First-principles data

Compound	Space group	Functional	Remark	Result
orthorhombic Sb2Se2S	Pnma, orthorhombic	r2SCAN+rVV10	-	unit-cell volume (Z = 4) 527.0 Å³
monoclinic Nb9Mo	P2_1/m, monoclinic	DFT (r2SCAN)	-	unit cell volume 354.8 Å³; number of formula units Z 2
TiNiSi-type MnCoGe	-	PET-OMat-S (machine-learned potential)	-	conventional cell volume 155.2 Å³; number of formula units Z 4; volume per atom 12.93 Å³
tetragonal PtZnC4N4	P4_2/mcm, tetragonal	hybrid DFT (HSE06)	-	unit cell volume (Z = 2) 393.4 Å³
hexagonal BaPd2Sn	P6_3/mmc, hexagonal	DFT (r2SCAN)	-	unit-cell volume (Z = 2) 208.1 Å³
rhombohedral SrNiF6	R-3m, rhombohedral	r2SCAN+rVV10	-	cell volume (hexagonal axes) 284.0 Å³; number of formula units Z 3; volume per atom 11.83 Å³
cubic BaAuGa	P2_13, cubic	DFT (r2SCAN)	-	unit cell volume 338.8 Å³; number of formula units Z 4
tetragonal WMn2Al	P4/mmm, tetragonal	DFT (LDA)	doubtful	unit-cell volume 48.94 Å³; number of formula units Z 1
monoclinic Ti2V3Mo2	C2/m, monoclinic	DFT-PBEsol	-	volume of the unit cell 201.8 Å³; number of formula units Z 2
B2 WMo	Pm-3m	DFT (r2SCAN)	-	cell volume 31.52 Å³; number of formula units Z 1
trigonal Ag2PtMoTe6	P3, trigonal	r2SCAN+rVV10	-	conventional cell volume 2066 Å³; number of formula units Z 8; volume per atom 25.83 Å³
monoclinic Sr2CaIrS6	P2_1/c, monoclinic	PET-OMat-S (machine-learned potential)	-	unit cell volume 460.1 Å³; number of formula units Z 2